Simulation summary

With PET-OMat-S+D3(BJ) (machine-learned potential), we obtain for a sheet of InGaSe2 (space group P63mc) (1 layer) a cleavage energy of 0.3 J/m2.
Calculations on a 2D form of bismuth telluride (space group R$\bar{3}$m) (3 layers) with LDA (VWN) (remark: doubtful: it includes the strain energy of another functional's geometry) yield a cleavage energy of 0.3 J/m2.
Calculations on a 2D form of copper metasilicate (space group Pmma) (2 layers) with PBE+D3(BJ) (remark: not the ground state) yield a cleavage energy of 0.6 J/m2.
Calculations on a sheet of WS3 (space group P4/ncc) (3 layers) with PBE+D3(BJ) yield a cleavage energy of 0.4 J/m2.
Calculations on a sheet of MnBi2Te4 (space group R-3m) (2 layers) with PBE+D3(BJ) yield a cleavage energy of 0.4 J/m2.
With rev-vdW-DF2, we obtain for a 2D form of rhombohedral chromium(III) chloride (2 layers) a cleavage energy of 0.2 J/m2.
Calculations on a sheet of BiSbTe3 (space group P2/m) (1 layer) with PBE+D3(BJ) yield a cleavage energy of 0.5 J/m2.
With r2SCAN+rVV10, we obtain for a 2D form of ordered W$_{0.25}$Mo$_{0.75}$O$_{3}$ (space group Amm2) (2 layers) a cleavage energy of 0.4 J/m2.